Computed values

Q: What does DFT-r2SCAN give for Au2 Bi1 La5 (space group I4/mcm)?
A: The N(E<sub>F</sub>) with SOC is 0.92 per eV per atom.

Task: estimate the DFT-r2SCAN result for rock-salt ZrN (space group Fm-3m).
Answer: mass per unit volume 7.25 g cm⁻³, decomposition energy (negative if stable) 16 meV/atom, cohesive energy E<sub>c</sub> 7.18 eV per atom and density of states at the Fermi level 0.32 per eV per atom
As measured, it has a density of 7.32 g/cm³ (theoretical density) and a cohesive energy of 7.25 eV per atom (NaCl type).

Q: What does r2SCAN+U give for Cr1 Na2 O24 P6 Ti3 (space group P1)?
A: The m(Cr) is 1.75 μ_B.

Task: estimate the r2SCAN+U result for Li4 Ni1 O16 P4 V3 (space group Pm).
Answer: minimum phosphorus–oxygen bond distance d<sub>min</sub> 1.52 angstrom, minimum nickel–oxygen bond distance d<sub>min</sub> 2.05 angstrom, minimum lithium–oxygen bond distance d<sub>min</sub> 2.07 angstrom and minimum vanadium–oxygen bond distance d<sub>min</sub> 2.12 angstrom